DFT results

When Ru₂NiScC (P4/mmm) is calculated with r²SCAN + spin-orbit coupling, the spin magnetisation is 0.19 T. We ran r²SCAN+U on Ni₇P₆O₂₄ (C2/m) and found that its energy above hull is 94 meV/atom and its density is 3.59 g/cm³. When Ta3Cr3Ge2 (R32) is calculated with PBEsol+DMFT, the largest lasting moment of a d shell in the paramagnet is 0.263 μB, the largest instantaneous moment of a d shell is 1.990 μB and the mass enhancement of the quasiparticles is 1.266. We ran HSE on AlP₃N₃HBr₄Cl₆ (P1̄) and found that its calculated least direct gap is 4.64 eV and its calculated band gap with spin-orbit coupling is 4.58 eV. When a Mo₃Ba gate on a-ZrO₂ is calculated with r²SCAN with HSE06 band edges (remark: a learned potential made the glass; doubtful), the hole barrier is 4.297 eV. We ran r²SCAN+U on a randomly substituted solid solution of NiₓFe₁₋ₓWO₄ (x = 0.25) (P2/c) and found that its volume is 11 Å³/atom. When LaVF5 (C2/c) is calculated with r²SCAN+U, the electrons per atom (filled shells, La 5d) is 0.9, the band centre from the valence band top (filled shells, La 5d) is -7.04 eV, the electrons per atom (filled shells, La 4f) is 0.2, the band centre from the valence band top (filled shells, La 4f) is -6.26 eV, the electrons per atom (filled shells, V 3d) is 3.4 and the band centre from the valence band top (filled shells, V 3d) is -0.96 eV. We ran r²SCAN+U on FeNaRb₂O₃ (Cmme) and found that its volume is 17 Å³/atom.